DFT-HSE06 predicts that C14H12BrN5O2 (space group P-1) has a calculated least direct gap of 2.99 eV and a calculated band gap with spin-orbit coupling of 2.99 eV. r2SCAN+rVV10 predicts that BiLa4SbAs2 (space group P2/m) has an elastic constant (C46) of 18.1 GPa. HSE12s predicts that Cu2PtHf (space group P4/mmm) has a lowest optical phonon at the zone centre (negative if imaginary) of 63.47 cm⁻¹. DFT-r2SCAN gives D019 InTi3 (space group P6_3/mmc) a width of hyperbolic range of 0.00 eV and a mean interband ε2 from 800 to 2500 nm of 47.